Computed values

monoclinic As2Se3 (arsenic selenide) (P2_1/m, monoclinic) by r2SCAN with spin–orbit coupling → valence-band spin splitting 0.00 meV, linear spin-splitting coefficient for holes 0.00 eV Å, energy separation of the spin-split conduction bands 0.00 meV, conduction band spin splitting parameter α_c 0.00 eV Å
hexagonal BaLuN7Si4 (P6_3mc, hexagonal) by r2SCAN with spin–orbit coupling → valence-band spin splitting 0.00 meV, energy separation of the spin-split conduction bands 0.00 meV, conduction band spin splitting parameter α_c 0.05 eV Å
orthorhombic LuRbSe3Zn (Cmcm, orthorhombic) by r2SCAN with spin–orbit coupling → valence-band spin splitting 0.00 meV, linear spin-splitting coefficient for holes 0.00 eV Å, energy separation of the spin-split conduction bands 0.00 meV, conduction band spin splitting parameter α_c 0.00 eV Å
InAlTe3 (Cc) by r2SCAN with spin–orbit coupling → valence-band spin splitting 14 meV, linear spin-splitting coefficient for holes 0.34 eV Å, energy separation of the spin-split conduction bands 17 meV
PBr7 (Pnma) by r2SCAN with spin–orbit coupling → valence-band spin splitting 0.00 meV, linear spin-splitting coefficient for holes 0.00 eV Å, energy separation of the spin-split conduction bands 0.00 meV, conduction band spin splitting parameter α_c 0.00 eV Å
Ba3Se2Br2 (C2/m) by r2SCAN with spin–orbit coupling → valence-band spin splitting 0.00 meV, linear spin-splitting coefficient for holes 0.00 eV Å, energy separation of the spin-split conduction bands 0.00 meV, conduction band spin splitting parameter α_c 0.00 eV Å
SrPtP2O7 (Imma) by r2SCAN with spin–orbit coupling → valence-band spin splitting 0.00 meV, linear spin-splitting coefficient for holes 0.00 eV Å, energy separation of the spin-split conduction bands 0.00 meV, conduction band spin splitting parameter α_c 0.00 eV Å
monoclinic Ag2CO3 (silver carbonate) (C2/c, monoclinic) by r2SCAN with spin–orbit coupling → valence-band spin splitting 0.00 meV, linear spin-splitting coefficient for holes 0.00 eV Å, energy separation of the spin-split conduction bands 0.00 meV, conduction band spin splitting parameter α_c 0.00 eV Å